Computed values

We ran r2SCAN on La2ZnRuO6 (R-3) and found that its average frequency weighted by the La partial VDOS is 119 cm⁻¹, its average frequency weighted by the Zn partial VDOS is 187 cm⁻¹, its average frequency weighted by the Ru partial VDOS is 255 cm⁻¹ and its average frequency weighted by the O partial VDOS is 368 cm⁻¹.
When K2Tl3NpO6 (C2/m) is calculated with r2SCAN, the Bader partial charge averaged over K sites is 0.84 e, the Bader partial charge averaged over Tl sites is 0.68 e, the Bader partial charge averaged over Np sites is 2.85 e and the Bader partial charge averaged over O sites is -1.10 e.
When the In self-interstitial in chalcopyrite silver indium diselenide (I-42d) is calculated with HSE06 (remark: further charges may be stable), the ε(+1/0) − E_v is 0.92 eV and the E_c − ε(+1/0) is 0.01 eV.
When GdTcRhSi2 (I-4m2) is calculated with r2SCAN, the Drude plasma frequency is 4.00 eV, the RMS Fermi velocity is 4.45 ×10⁵ m/s, the bulk resistivity × electron mean free path is 15.1 ×10⁻¹⁶ Ω m², the minimum plasma energy ħω_p is 3.72 eV, the Drude plasma energy (maximum over directions) is 4.50 eV and the product of bulk resistivity and mean free path (ρ_0λ) along the optimal axis is 12.5 ×10⁻¹⁶ Ω m².
When Y2V4Fe3C3 (C2/c) is calculated with r2SCAN, the ρλ product along the least favorable axis is 36.0 ×10⁻¹⁶ Ω m² and the spin polarization P of the electric current is 28 %.
When YCuAuGe2 (I-4m2) is calculated with r2SCAN, the real part of the dielectric constant at a wavelength of 633 nm is -1.2 and the imaginary part of the dielectric function at 633 nm is 15.
We ran r2SCAN on AgCrTiS4 (I212121) (at 300 K) and found that its frequency at which the normalised accumulated lattice thermal conductivity reaches 50% is 41 cm⁻¹ and its frequency at which the normalised accumulated lattice thermal conductivity reaches 90% is 144 cm⁻¹.
When SrYCuSe3 (Cmcm) is calculated with HSE06 + SOC, the intrinsic S at 900 K is -274 uV/K.